First-principles data

Tb12P3Se10 [R3], wavelength: 555, thickness: 200 by r²SCAN → polarization-dependent reflectance difference (555 nm) 4 points